First-principles data

* silicon-I, interstitial Cr atom adjacent to B at a substitutional site (Cr_i–B_Si): HSE06 (remark: shallow levels aren't counted) highest thermodynamically stable charge state 1 e, lowest stable charge state 0 e
* monoclinic IGZO (P2/m, monoclinic), N substitutional on O adjacent to an Al substitutional on Zn (N_O–Al_Zn), ordered mixed crystal: HSE06 (remark: Al_Zn–N_O(+5) has rearranged away from the named sites; Al_Zn–N_O(+5) may not be converged; the host may rearrange around Al_Zn–N_O(+5); shallow levels aren't counted) highest thermodynamically stable charge state 5 e
* 4H-silicon carbide, O substitutional on C adjacent to a N substitutional on C (O_C–N_C): HSE06 (remark: shallow levels aren't counted) highest thermodynamically stable charge state 3 e, lowest stable charge state -1 e
* zircon-type hafnium silicate, Al substitutional on Si (Al_Si): HSE06 (remark: shallow levels aren't counted) highest thermodynamically stable charge state 1 e, lowest stable charge state -1 e
* monoclinic hafnia, interstitial H atom adjacent to a Ca substitutional on Hf (H_i–Ca_Hf): HSE06 (remark: the host may rearrange around Ca_Hf–H_i(+2); shallow levels aren't counted) highest thermodynamically stable charge state 2 e
* h-boron nitride, B vacancy adjacent to an Al substitutional on B (V_B–Al_B): HSE06 (remark: Al_B–v_B(0) has rearranged away from the named sites; shallow levels aren't counted) highest thermodynamically stable charge state 0 e
* α-aluminum oxide, Zn substitutional on Al adjacent to an Y substitutional on Al (Zn_Al–Y_Al): HSE06 (remark: shallow levels aren't counted) highest thermodynamically stable charge state 2 e, lowest stable charge state -1 e
* zincblende aluminum arsenide, interstitial H atom adjacent to a C substitutional on As (H_i–C_As): HSE06 (remark: shallow levels aren't counted) highest thermodynamically stable charge state 0 e, lowest stable charge state -2 e